At the r2SCAN+rVV10 shifted to the HSE06 gap level, C8H7N3OS (space group P21/c) shows an onset of direct absorption at 1 per μm of 3.29 eV, a computed onset above band gap of 0.47 eV, an onset of direct absorption at 10 per μm of 3.29 eV, a direct absorption at 589 nm of 0.00 per μm and an efficiency of an ideal solar cell 0.5 μm thick by direct absorption of 1.9 %.
At the r2SCAN+rVV10 shifted to the HSE06 gap level, SrCd2Br6 (space group C2/m) shows a refractive index at 589 nm (at 8° from c) of 1.85, a refractive index at 589 nm (along b) of 1.87 and a refractive index at 589 nm (nearly perpendicular to the bc plane) of 1.94.